First-principles data

MgGe2Bi2 [I41/amd, #141] by r²SCAN+rVV10 -> total magnetic moment per atom 0.00 μ_B/atom
Na2Ga2SiP4 [P-421m, #113] by DFT (r2SCAN) -> total magnetic moment per atom 0.00 μ_B/atom
Ba6AuBi2I3 [C2/m, #12] by r²SCAN+rVV10 -> total magnetic moment per atom 0.00 μ_B/atom
Ti4GaC2 [Cmcm, #63] by DFT (r2SCAN) -> total magnetic moment per atom 0.00 μ_B/atom
Pb2Fe2OS2F2 [I4/mmm, #139], -1% (001) biaxial strain by DFT (LDA) -> total magnetic moment per atom 0.79 μ_B/atom
Fe3Pt [P2/m, #10] by DFT (r2SCAN) -> total magnetic moment per atom 2.26 μ_B/atom; vs expt.: Fe3Pt (Cu3Au type, Pm-3m): saturation moment per atom 2.24 μB (0 K, ordered state)
Nb3WS8 [R3m, #160] by r²SCAN+rVV10 -> total magnetic moment per atom 0.21 μ_B/atom
MnScInAlO6 [P31m] by DFT (r2SCAN) (remark: the magnetic order is undecided) -> total magnetic moment per atom 0.13 μ_B/atom
La2ZnCrO6 [R-3], (11-20) surface, 5.5 Å film by r²SCAN+rVV10 -> total magnetic moment per atom 0.20 μ_B/atom
MgVO2 [C2/m, #12], uniaxial strain ε = +2% along [100] by mBJ -> total magnetic moment per atom 0.00 μ_B/atom
Sr2MnReO6 [Fm-3m, #225], pressurized to 16 GPa by DFT (r2SCAN) (remark: doubtful) -> total magnetic moment per atom 0.09 μ_B/atom; vs expt.: Sr2MnReO6 (double perovskite, P21/c) at ambient pressure: saturation moment per atom 0.28 μB (4.2 K, at 5 T)
Rb3Ag2HAs4O14 [P-1] by DFT (r2SCAN) -> total magnetic moment per atom 0.00 μ_B/atom
NaCaPt2Ge [C2, #5] by DFT (r2SCAN) -> total magnetic moment per atom 0.00 μ_B/atom
Na4Pu3WN8 [C2/m, #12] by DFT (r2SCAN) -> total magnetic moment per atom 0.62 μ_B/atom
C4H14Cl2N2OV [C2/c, #15] by r²SCAN+rVV10 -> total magnetic moment per atom 0.04 μ_B/atom
TiMnFe2Ir2Al2 [P-4m2] by DFT-PBEsol -> total magnetic moment per atom 0.39 μ_B/atom
HfNbMoS6 [R3, #146] by mBEEF (remark: not the ground state) -> total magnetic moment per atom 0.33 μ_B/atom
Cs5RbPtTe2 [Amm2, #38] by r²SCAN+rVV10 -> total magnetic moment per atom 0.00 μ_B/atom
Sr5Cu12GeSi6Se24 [C2, #5] by r²SCANh -> total magnetic moment per atom 0.00 μ_B/atom
Tl2AlCr2Se6 [C2/m, #12] by DFT (r2SCAN) -> total magnetic moment per atom 0.50 μ_B/atom
Ni5OF8 [Immm, #71] by r²SCAN+U -> total magnetic moment per atom 0.00 μ_B/atom
(NH4)2NaFeF6 [Fm-3m, #225] by r²SCAN+U -> total magnetic moment per atom 0.00 μ_B/atom
La3Si2 [P4/mbm] by SCAN -> total magnetic moment per atom 0.17 μ_B/atom
VSbS2 [C2/c, #15] by DFT (r2SCAN) -> total magnetic moment per atom 0.00 μ_B/atom